formula & space group & system & functional & result \\
\hline
orthorhombic Al3 Ni5(110) slab & Cmmm & Ni termination above Al and, on the other side, NiAl termination above Ni & r2SCAN & mean surface energy γ 2.31 J m-2; mean direction-averaged surface stress (tensile positive) 2.1 N/m \\
K2Pb(SeO4)2 & R-3m & - & HSE06 & computed direct gap E$_{g}$^dir 5.73 eV; computed electronic band gap E$_{g}$ with SOC included 4.90 eV; computed minimum vertical band gap in the presence of SOC 5.29 eV \\
RuCo2Ag & P3m1 & at 9 GPa & LDA & net magnetization 0.68 μB per atom \\
hexagonal Cu2 In3 Pd1 Sc3 & P$\bar{6}$2m & - & r2SCAN & Sc 3d orbital occupancy per atom 1.8; centre of gravity of the occupied Sc 3d states with respect to the Fermi energy -1.75 eV; Pd 4d orbital occupancy per atom 9.3; centre of gravity of the occupied Pd 4d states with respect to the Fermi energy -3.53 eV; Cu 3d orbital occupancy per atom 9.7; centre of gravity of the occupied Cu 3d states with respect to the Fermi energy -3.27 eV \\
trigonal Ge3 S14 Y6 & P3 & neutral S monovacancy (VS), sulfur-rich environment, lattice site 3d at (x, y, z) = (0.09, 0.24, 0.25) & r2SCAN & formation energy 1.87 eV \\
orthorhombic As4 Cs2 Sn1 Zn3 & C222 & - & r²SCAN+rVV10 & bulk modulus 34 GPa \\
tetragonal Mg1 Ni2 O4 & I4$_{1}$/amd & - & r²SCAN+U & net magnetization 0.29 μB per atom \\
triclinic Cd1 P15 & P$\bar{1}$ & - & HSE06 & computed bandgap 0.00 eV \\